{"compound": "Fe2P-type Pd2Si", "system": "dilute Se solute", "method": "DFT-r2SCAN", "remark": "it replaces Si; with a chemical potential of -1.28 eV for the replaced atom", "heat of solution from its element [eV]": -0.09}
{"compound": "BaGePdSi2", "space_group": "I4mm, tetragonal", "method": "SevenNet-l3i5 (machine-learned potential)", "bulk modulus [GPa]": 70}